Computed values

lithium aluminum chromium nitride (Li₃AlCrN₄) (#82) by DFT (r2SCAN) -> total spin moment 0.00 μB per formula unit
SbNi₂AlO₆ (#146) by DFT (LDA) -> magnetic moment 0.00 μB/formula unit
strontium hafnium titanium oxide (Sr₄HfTi₃O₁₂) (#107) by hybrid DFT (HSE06) -> net moment 0.00 μB/formula unit
LuYMn4 (F-43m) by DFT (r2SCAN) -> total spin moment 0.00 μB per formula unit